formula	space group	case	experiment	method	theoretical band gap [eV]
Mg₇MnScGa₈Al₇O₃₂	P1	-	-	HSE06 hybrid DFT	3.00
Na₃AlF₆ (sodium hexafluoroaluminate)	P2₁/c	-	-	HSE06 hybrid DFT	9.36
HfWRu	Cmcm	-	-	r2SCAN meta-GGA	0.00
Au₂InAlTe₄	I-4	-	-	HSE06 hybrid DFT	0.63
H2InCl5	P1	on the lattice of H2GaCl5	-	rev-vdW-DF2	3.14
ZrAuZn2	F-43m	-	-	MS-B86bl	0.00
NbCu₃Al	Cmcm	-1.5% uniaxial deformation along [001]	-	HSE06 hybrid DFT	0.00
AuNiSn	P4/nmm	-	-	DFT-LDA	0.00
CH6N2O3	Pbcn	-	-	HSE06 hybrid DFT	6.71
Ba₂PaBr₈	C2/m	-	-	r²SCAN+rVV10	1.11
MoO3	P63cm	-	MoO3 (Pnma): optical gap = 3.05 eV (direct edge, optical spectra)	HSE06 hybrid DFT	3.29
Sb₄As₂Se₃	C2/m	-	-	HSE06 hybrid DFT	0.07